Task: estimate the DFT (r2SCAN) result for La4O4SeS2 in Amm2 (600 K).
Answer: a-axis phonon thermal conductivity κ_ph 3.6 W/(m K), κ_lat (b axis) 3.9 W/(m K) and κ_L,c 1.9 W/(m K)

Q: What does DFT (r2SCAN) give for lead tetraborate in Pmn21 (300 K)?
A: The a-axis phonon thermal conductivity κ_ph is 6.9 W/(m K), the κ_lat (b axis) is 10 W/(m K) and the κ_L,c is 10 W/(m K).

Task: estimate the r2SCAN+U result for NaGe2VO6 in C2/c (600 K).
Answer: a-axis phonon thermal conductivity κ_ph 2.3 W/(m K), κ_lat (b axis) 2.6 W/(m K) and κ_L,c 3.3 W/(m K)

Task: estimate the DFT (r2SCAN) result for Pr4Si3S12 in R3c (at 600 K).
Answer: a-axis phonon thermal conductivity κ_ph 0.37 W/(m K), κ_lat (b axis) 0.37 W/(m K) and κ_L,c 0.52 W/(m K)

Q: What does DFT (r2SCAN) give for Yb2Sn2O7 in Fd-3m (at 300 K)?
A: The lattice thermal conductivity is 4.4 W/(m K), the isotopically pure lattice thermal conductivity is 4.4 W/(m K), the κ_L at 100 nm grain size is 2.6 W/(m K), the phononic thermal diffusivity is 1.7 mm²/s, the volumetric heat capacity at constant volume is 2.59 MJ/(m³ K) and the anharmonic phonon linewidth as a percentage of phonon frequency (weighted by heat capacity) is 3.3.

Q: What does DFT (r2SCAN) give for BiSc2IrO8 in Cmmm (300 K)?
A: The lattice thermal conductivity is 19 W/(m K), the isotopically pure lattice thermal conductivity is 19 W/(m K), the κ_L at 100 nm grain size is 10 W/(m K), the phononic thermal diffusivity is 7.2 mm²/s, the volumetric heat capacity at constant volume is 2.59 MJ/(m³ K) and the anharmonic phonon linewidth as a percentage of phonon frequency (weighted by heat capacity) is 1.2.

Task: estimate the r2SCAN+U result for Ca2V3O8 in C2/m (600 K).
Answer: lattice thermal conductivity 3.2 W/(m K), isotopically pure lattice thermal conductivity 3.2 W/(m K), κ_L at 100 nm grain size 2.7 W/(m K), phononic thermal diffusivity 1.0 mm²/s, volumetric heat capacity at constant volume 3.18 MJ/(m³ K) and anharmonic phonon linewidth as a percentage of phonon frequency (weighted by heat capacity) 7.6

Task: estimate the r2SCAN+U result for bismuth iron chromium oxide in R3 (300 K).
Answer: a-axis phonon thermal conductivity κ_ph 3.6 W/(m K), κ_lat (b axis) 3.6 W/(m K) and κ_L,c 3.5 W/(m K)